Within GGA-PBE, CaC2 (calcium carbide) (I4/mmm) is found to have a calculated VBM–CBM gap of 1.4 eV.
Within r2SCAN meta-GGA, YTaRh2 (P4/mmm) is found to have a mean Bader atomic volume of yttrium of 15.5 Å3, a mean Bader atomic volume of tantalum of 13.2 Å3 and a mean Bader atomic volume of rhodium of 22.0 Å3.
Within r2SCAN+rVV10, KPbBr3 (potassium lead tribromide) (R3c) is found to have a mn* parallel to the (001) plane of 1.0 m₀ and an electron m* (∥ c) of 0.71 m₀.
Within r2SCAN meta-GGA, TaNi14Cu (P4/mmm) is found to have an ωp of 3.51 eV, a root mean square (RMS) electron velocity on the Fermi surface of 2.14 ×10⁵ m/s, a figure of merit ρ0λ of 11.5 ×10⁻¹⁶ Ω m², a lowest free-carrier plasma energy of 2.85 eV, a plasma frequency along the direction where it is highest of 3.80 eV and a resistivity × MFP along the best axis of 10.7 ×10⁻¹⁶ Ω m².
MgAu5In2 (I4/mmm) was studied in r2SCAN meta-GGA, where its worst-axis ρ0λ equals 13.7 ×10⁻¹⁶ Ω m².
La2SnBi5 (Cmmm) was studied in r2SCAN+rVV10, where its occupied Sn 5p band centre relative to EF equals -2.51 eV, its Bi 6s electron count per atom (filled states) equals 1.8, its occupied Bi 6s band centre relative to EF equals -10.94 eV, its Bi 6p electron count per atom (filled states) equals 3.2 and its occupied Bi 6p band centre relative to EF equals -2.74 eV.
Within r2SCAN+D3(BJ), TeSe2 (C2) (external pressure of 4 GPa) is found to have a calculated VBM–CBM gap of 0.3 eV.
Electrons in SrMoO4 (Cmcm) was studied in r2SCAN + spin-orbit coupling, where its Seebeck coefficient S at T = 600 K and doping concentration 1e+18 cm⁻³ equals -647 uV/K, its Seebeck coefficient S at T = 600 K and doping concentration 1e+19 cm⁻³ equals -449 uV/K, its Seebeck coefficient S at T = 600 K and doping concentration 1e+20 cm⁻³ equals -255 uV/K and its Seebeck coefficient S at T = 600 K and doping concentration 1e+21 cm⁻³ equals -93 uV/K.
SrLaNiO4 (I4mm) (wavelength: 555, thickness: 200) was studied in r2SCAN meta-GGA, where its lowest principal plasma energy equals 0.04 eV, its second-largest principal plasma energy ħω_p as a fraction of the largest equals 0.14, its reflectance at 555 nm equals 20 %, its plasmonic figure of merit −ε′/ε″ at 555 nm equals 0.00, its CIE 1976 lightness (L*) equals 51 and its a* equals 2.
Within r2SCAN+rVV10 with HSE06 band edges, selenium on the silicon site (SeSi) in SiSe2 (silicon diselenide) (P21/c) (4e (0.12, 0.06, 0.12), under optimal growth conditions for forming this defect) (remark: further charges may be stable) is found to have a formation energy at the VBM for charge state +2 of 0.37 eV, a formation energy at the VBM for charge state +1 of 0.96 eV, a formation energy at the VBM for charge state 0 of 1.50 eV, a formation energy at the VBM for charge state -1 of 3.51 eV and a formation energy at the VBM for charge state -2 of 5.93 eV.
Al3BSb3As (Amm2) was studied in GGA-PBEsol, where its longitudinal acoustic velocity (polycrystalline average) equals 5.093 km s⁻¹, its isotropic aggregate VS equals 2.907 km s⁻¹ and its Debye temperature derived from elastic moduli equals 330.6 K.
Within r2SCAN meta-GGA, Ca3PuN4 (C2/m) is found to have a ΔHf of -1.3 eV per atom.
Within r2SCAN meta-GGA, Bi3O4Br (Pnna) (remark: without LO-TO splitting) is found to have an ω_max(Γ) of 643 cm⁻¹.
Within r2SCAN meta-GGA, Y5Si3N9 (Cmce) is found to have a calculated VBM–CBM gap of 2.4 eV.
Within r2SCAN+rVV10, HPOF2 (Pbca) is found to have an average QTAIM charge of H of -0.49 e, an average QTAIM charge of P of 3.64 e, an average QTAIM charge of O of -1.51 e and an average QTAIM charge of F of -0.83 e.
Cu3Ag2Al8 (Cmmm) was studied in r2SCAN meta-GGA, where its volume equals 16 Å3/atom.
Within SCAN+rVV10, HfTi3CrC5 (R3m) is found to have a volume of 10 Å3/atom.
Within r2SCAN meta-GGA, Y2Ni4GaSi3 (P-4m2) is found to have a free-carrier plasma energy without interband screening of 4.68 eV, an unscreened plasma energy (minimum over polarisation directions) of 3.52 eV, a lowest volume plasmon energy Ep of 16.98 eV, a plasmonic figure of merit −ε′/ε″ at 633 nm of 0.14, a solar-weighted absorptance of an optically thick sample of 40 % and a visible light transmittance of a 10 nm film of 36 %.
MgCl2·12H2O (P21/c) was studied in r2SCAN+rVV10, where its unsigned quadrupole coupling constant (QCC) of Cl equals 2.37 MHz and its maximum chlorine nuclear quadrupole resonance (NQR) frequency equals 1.34 MHz.
CaRuZn (Imma) was studied in HSE06 hybrid DFT, where its volume equals 18 Å3/atom.
Within HSE06 hybrid DFT, Mg2ZnAs2 (P3m1) is found to have a calculated minimum direct band gap of 1.48 eV and a calculated band gap including spin-orbit coupling of 1.08 eV.
MgHfO3 (magnesium hafnate) (R3c) was studied in r2SCAN meta-GGA, where its mn* parallel to the (001) plane equals 1.8 m₀ and its electron m* (∥ c) equals 3.0 m₀.
Within rev-vdW-DF2, NOClF4 (I4cm) (at 2 GPa) is found to have a volume of 13 Å3/atom.
Within DFT-LDA, cubic perovskite CsHgF3 (under biaxial strain of -1.2% in the (111) plane) is found to have a me* of 0.32 m₀.